| Compound | Symmetry | Theory | Result |
|---|---|---|---|
| IrP3O9 | Cc, #9 | r2SCAN | elastic constant (C11) 125 GPa; elastic constant (C12) 52.8 GPa; elastic constant (C13) 35.4 GPa; elastic constant (C22) 118 GPa; elastic constant (C23) 48.4 GPa; elastic constant (C33) 87.1 GPa |
| Ti2CoRhBi2 | Pm | r2SCAN | elastic constant (C44) 58.0 GPa; elastic constant (C55) 58.0 GPa; elastic constant (C66) 50.4 GPa; elastic constant (C15) 7.6 GPa; elastic constant (C25) -6.2 GPa; elastic constant (C35) 0.2 GPa |
| Y2PtGa | P21/m | r2SCAN | elastic constant (C44) 48.8 GPa; elastic constant (C55) 20.5 GPa; elastic constant (C66) 50.0 GPa; elastic constant (C15) -7.9 GPa; elastic constant (C25) 2.8 GPa; elastic constant (C35) 1.7 GPa |
| Y4Ni3MnO12 | P-1 | r²SCAN+U | elastic constant (C11) 291 GPa; elastic constant (C12) 153 GPa; elastic constant (C13) 126 GPa; elastic constant (C22) 289 GPa; elastic constant (C23) 137 GPa; elastic constant (C33) 322 GPa |
| BaYAgF6 | P-31c, #163 | r2SCAN | elastic constant (C11) 63.1 GPa; elastic constant (C12) 49.3 GPa; elastic constant (C13) 42.2 GPa; elastic constant (C33) 46.4 GPa; elastic constant (C44) 23.4 GPa; elastic constant (C15) 4.3 GPa |
| AgCdInSe3 | Cm, #8 | r²SCAN+rVV10 | elastic constant (C44) 15.2 GPa; elastic constant (C55) 14.1 GPa; elastic constant (C66) 8.7 GPa; elastic constant (C15) -2.5 GPa; elastic constant (C25) -5.0 GPa; elastic constant (C35) 6.1 GPa |
| C6H11NO4 | C2, #5 | r²SCAN+rVV10 | elastic constant (C44) 7.4 GPa; elastic constant (C55) 16.2 GPa; elastic constant (C66) 9.5 GPa; elastic constant (C15) 10.8 GPa; elastic constant (C25) -0.1 GPa; elastic constant (C35) 11.6 GPa |
| Nb2Ru2In | Cmcm, #63 | r2SCAN | elastic constant (C11) 335 GPa; elastic constant (C12) 157 GPa; elastic constant (C13) 152 GPa; elastic constant (C22) 343 GPa; elastic constant (C23) 129 GPa; elastic constant (C33) 331 GPa |
| KNaO | P4/nmm, #129 | r2SCAN | elastic constant (C11) 79.6 GPa; elastic constant (C12) 10.7 GPa; elastic constant (C13) 33.2 GPa; elastic constant (C33) 72.5 GPa; elastic constant (C44) 13.6 GPa; elastic constant (C66) 22.8 GPa |
| CrNi5P | P4/mmm, #123 | r2SCAN | elastic constant (C11) 279 GPa; elastic constant (C12) 179 GPa; elastic constant (C13) 147 GPa; elastic constant (C33) 291 GPa; elastic constant (C44) 98.4 GPa; elastic constant (C66) 108 GPa |
| In2SnS4 | Cmcm, #63 | r2SCAN | elastic constant (C11) 124 GPa; elastic constant (C12) 42.2 GPa; elastic constant (C13) 46.2 GPa; elastic constant (C22) 101 GPa; elastic constant (C23) 47.5 GPa; elastic constant (C33) 92.4 GPa |
| AgTeO4 | P2_1/c, #14 | r2SCAN | elastic constant (C46) -35.9 GPa |
| Ni2InP | Pmmn, #59 | r2SCAN | elastic constant (C44) 75.4 GPa; elastic constant (C55) 21.6 GPa; elastic constant (C66) 93.1 GPa |
| BaBi2Mo4O16 | C2/c, #15 | r2SCAN | elastic constant (C11) 89.5 GPa; elastic constant (C12) 33.6 GPa; elastic constant (C13) 23.2 GPa; elastic constant (C22) 98.2 GPa; elastic constant (C23) 27.3 GPa; elastic constant (C33) 60.7 GPa |
| Sr2CuAu6Al | C2/m, #12 | r2SCAN | elastic constant (C11) 108 GPa; elastic constant (C12) 57.0 GPa; elastic constant (C13) 60.1 GPa; elastic constant (C22) 92.0 GPa; elastic constant (C23) 67.5 GPa; elastic constant (C33) 96.1 GPa |
| Nb2Te | C2/m, #12 | r2SCAN | elastic constant (C11) 145 GPa; elastic constant (C12) 61.0 GPa; elastic constant (C13) 65.2 GPa; elastic constant (C22) 195 GPa; elastic constant (C23) 75.4 GPa; elastic constant (C33) 189 GPa |
| SrNb2O6 | P21/c | r2SCAN | elastic constant (C44) 72.8 GPa; elastic constant (C55) 63.3 GPa; elastic constant (C66) 81.0 GPa; elastic constant (C15) 6.8 GPa; elastic constant (C25) -6.5 GPa; elastic constant (C35) -5.8 GPa |
| In6IrSe2S | P1, #1 | r²SCAN+rVV10 | elastic constant (C24) 1.4 GPa; elastic constant (C25) 1.9 GPa; elastic constant (C26) -1.8 GPa; elastic constant (C34) -0.3 GPa; elastic constant (C35) 5.1 GPa; elastic constant (C36) -0.1 GPa |
| Ti3NbMn8 | P3m1, #156 | r2SCAN | elastic constant (C11) 223 GPa; elastic constant (C12) 15.6 GPa; elastic constant (C13) 21.0 GPa; elastic constant (C33) 233 GPa; elastic constant (C44) 90.5 GPa; elastic constant (C14) -0.7 GPa |
| NbPdPt2 | Pmmn, #59 | r2SCAN | elastic constant (C44) 100 GPa; elastic constant (C55) 73.0 GPa; elastic constant (C66) 57.9 GPa |
| La4GaAl | C2/m | r2SCAN | elastic constant (C11) 53.3 GPa; elastic constant (C12) 20.3 GPa; elastic constant (C13) 20.4 GPa; elastic constant (C22) 70.0 GPa; elastic constant (C23) 30.5 GPa; elastic constant (C33) 77.3 GPa |
| Cu(C3H4O3N)2·2H2O | P-1 | r²SCAN+rVV10 | elastic constant (C11) 40.0 GPa; elastic constant (C12) 20.0 GPa; elastic constant (C13) 15.5 GPa; elastic constant (C22) 27.0 GPa; elastic constant (C23) 15.9 GPa; elastic constant (C33) 33.5 GPa |
| Zr2NiSi2 | C2/m, #12 | r2SCAN | elastic constant (C11) 248 GPa; elastic constant (C12) 131 GPa; elastic constant (C13) 119 GPa; elastic constant (C22) 254 GPa; elastic constant (C23) 105 GPa; elastic constant (C33) 261 GPa |
| In2Ti2O7 | C2/m, #12 | r2SCAN | elastic constant (C11) 265 GPa; elastic constant (C12) 121 GPa; elastic constant (C13) 109 GPa; elastic constant (C22) 168 GPa; elastic constant (C23) 110 GPa; elastic constant (C33) 204 GPa |